Simulation summary

Compound & Symmetry & Case & Theory & Remark & Result \\
\hline
PtAlSn & F-43m & - & HSE06 & - & softest optical mode frequency at q = 0 (negative if unstable) 167.5 1/cm \\
La6C2InSb & Fm-3m & - & HSE06 & - & softest optical mode frequency at q = 0 (negative if unstable) 34.89 1/cm \\
L12 TaIr$_{3}$ & - & at 8 GPa & r2SCAN & - & softest optical mode frequency at q = 0 (negative if unstable) 135.2 1/cm \\
LiCu$_{2}$BiS$_{4}$ & No. 121 & - & PBEsol & - & softest optical mode frequency at q = 0 (negative if unstable) 66.90 1/cm \\
IrRhAgGa & No. 216 & - & r2SCAN & - & softest optical mode frequency at q = 0 (negative if unstable) 129.1 1/cm \\
Al$_{4}$N$_{3}$P & No. 6 & +1.5% biaxial strain in the (001) plane & PBEsol & - & softest optical mode frequency at q = 0 (negative if unstable) 157.2 1/cm \\
RbKZnSn & No. 11 & - & CHGNet 0.3.0+D3(BJ) (machine-learned potential) & doubtful: it relaxed to a cell whose proportions differ from the given one's by over 8% & softest optical mode frequency at q = 0 (negative if unstable) -54.44 1/cm \\
IrNiGe & P4/nmm & - & PBEsol & - & softest optical mode frequency at q = 0 (negative if unstable) 67.54 1/cm; phonon contribution to the basal-plane electrical resistivity at 300 K 79.76 μΩ-cm; phonon resistivity ρ$_{ph}$ parallel to c at T = 300 K 62.55 μΩ-cm; electron-phonon coupling constant λ 0.773; electronic MFP λ$_{e}$ (T = 300 K) 1.593 nm \\
TiTe2 & P63mc & - & optPBE-vdW & - & softest optical mode frequency at q = 0 (negative if unstable) 17.92 1/cm \\
Zn$_{3}$SeTe$_{2}$ & No. 156 & - & Stillinger-Weber (force field) & - & softest optical mode frequency at q = 0 (negative if unstable) 54.82 1/cm \\
CaLa$_{2}$Ga$_{3}$ & No. 123 & -1.2% uniaxial strain along [001] & PBEsol & - & softest optical mode frequency at q = 0 (negative if unstable) 56.91 1/cm \\
A15 W & - & +1.2% biaxial strain in the (110) plane & MACE-MPA-0 (machine-learned potential) & - & softest optical mode frequency at q = 0 (negative if unstable) 67.12 1/cm \\